[r2SCAN meta-GGA] strontium magnesium tantalate (Sr3MgTa2O9) (P-3m1), (0001) slab, terminated by half a plane of Mg over SrO3: surface LUMO depth below the bulk conduction band minimum = 0.75 eV, azimuthally averaged tensile surface stress = -1.1 N/m
[r2SCAN meta-GGA] Cu2Te2O5Cl2(0 0 1) surface (P-4), terminated by Cu2O2 over 2 Cl: surface LUMO depth below the bulk conduction band minimum = 0.30 eV, azimuthally averaged tensile surface stress = 0.1 N/m
[r2SCAN meta-GGA] double perovskite PtMgLa2O6(0 0 1) surface, terminated by half a plane of La2O2 over 2 O: surface LUMO depth below the bulk conduction band minimum = 0.33 eV, azimuthally averaged tensile surface stress = 1.2 N/m
[r2SCAN meta-GGA] Ba3CO3Cl4(0 1 0) surface (Pnma), terminated by Cl over Ba and O: surface LUMO depth below the bulk conduction band minimum = 0.57 eV, azimuthally averaged tensile surface stress = -0.1 N/m
[r2SCAN meta-GGA] PtLa2CaO6(1 0 -1) surface (P2_1/c), terminated by O over O, O and La: surface LUMO depth below the bulk conduction band minimum = 1.79 eV, azimuthally averaged tensile surface stress = 0.8 N/m
[r2SCAN meta-GGA] HfPdF6(01-12) surface (R-3), terminated by F over 2 F: surface LUMO depth below the bulk conduction band minimum = 0.90 eV, azimuthally averaged tensile surface stress = 0.1 N/m
[r2SCAN+rVV10] TaBaRbS4(1 0 0) surface (Pnma), terminated by S (out of BaS) over Ba: surface LUMO depth below the bulk conduction band minimum = 0.14 eV, azimuthally averaged tensile surface stress = 0.2 N/m